According to HISS, Ga2Pd5Mg in I4/mmm has a unit-cell volume of 237.8 Å³ and a number of formula units Z of 2.
At the PBEsol level, Hf4ScTe4 in I4/m shows a unit cell volume (Z = 2) of 424.6 Å³.
At the r2SCAN level, ScRb3Cl6 in R-3 shows a volume of the conventional unit cell (hexagonal axes, Z = 3) of 992.1 Å³.
At the r2SCAN level, GaAuK in P213 shows a volume of the unit cell (12 atoms) of 339.8 Å³.
At the PBEsol level, VTaCu6Te8 in P-4m2 shows a cell volume V of 395.9 Å³, a number of formula units Z of 1 and a volume per atom of 24.75 Å³.
At the r2SCAN level, Ag4Au2Ga in P-1 shows a unit cell volume of 240.7 Å³ and a number of formula units Z of 2.
According to r2SCAN, W7Ba5Rb4O28 in P2 has a unit cell volume of 825.9 Å³ and a number of atoms in the cell of 44.
At the rVV10 level, AlB2 in P6/mmm shows a unit cell volume (3 atoms) of 25.74 Å³.
At the PBEsol level, Ge2SiN4 in Pm shows a conventional cell volume (Z = 2) of 163.7 Å³.
At the optB88-vdW level, In2Y2Se5S in Cm shows a unit cell volume of 574.8 Å³ and a number of formula units Z of 2.
According to CHGNet 0.3.0 (machine-learned potential), ZrO2 in Pca21 has a volume of the unit cell of 141.5 Å³, a number of atoms in the cell of 12 and a volume per atom of 11.79 Å³.
According to r2SCAN, LuMn4Si3N in Cmcm has a conventional cell volume of 455.8 Å³ and a number of formula units Z of 4.
According to SevenNet-l3i5 (machine-learned potential), Gadox (Gd2O2S) has a volume of the conventional unit cell of 86.85 Å³, a number of atoms in the cell of 5 and a volume per atom of 17.37 Å³.
According to MACE-MPA-0 (machine-learned potential), GeSi7 in Pm has a volume of the conventional unit cell (16 atoms) of 332.1 Å³.
According to PET-OMat-S (machine-learned potential), AgCsH3 in I4/mmm has a volume of the unit cell of 390.2 Å³ and a number of atoms in the cell of 20.
According to PBEsol, CdPbSe2 in P3m1 has a conventional cell volume (Z = 1) of 130.4 Å³.
At the PBE0 level, Al2SiO6H2 in Pnma shows a unit cell volume of 356.8 Å³, a number of atoms in the cell of 44 and a volume per atom of 8.110 Å³.
At the r2SCAN level, Nb7B4C4 in Immm shows a volume of the conventional unit cell (Z = 2) of 327.9 Å³ and a volume per atom of 10.93 Å³.
At the SevenNet-l3i5 (machine-learned potential) level, Cu4Pd8Sc3Y in Immm shows a cell volume of 514.4 Å³ and a number of formula units Z of 2.
According to PBEsol, NiCoSi4 in R-3m has a cell volume (hexagonal axes, 18 atoms) of 227.7 Å³.
According to r2SCAN, SnNaAsTe in Pca21 has a unit cell volume of 521.4 Å³ and a number of formula units Z of 4.
At the r2SCAN level, Ni2Hg2O7 in Fd-3m shows a conventional cell volume of 939.8 Å³ and a number of formula units Z of 8.
According to PBEsol, Zn7Mo in Fm-3m has a volume of the conventional unit cell (32 atoms) of 450.9 Å³ and a volume per atom of 14.09 Å³.
At the HSE06 level, Pd4Au3 in I4/mmm shows a cell volume V (Z = 2) of 226.2 Å³.